Calculated properties

Rb2PdF2Cl2 (Pmm2), neutral chlorine vacancy defect, 28-atom host supercell
functional: DFT (LDA)
total spin magnetic moment of the cell: 1 μ_B
largest local spin magnetic moment μ_spin: 0.733 μ_B